DFT results

According to r²SCAN, fluorite-type manganese(II) fluoride(111) surface has an energy of adsorption of CO using the density functional chosen for this attempt of -0.33 eV and a CO bond distance in the adsorbed state of 1.123 angstrom.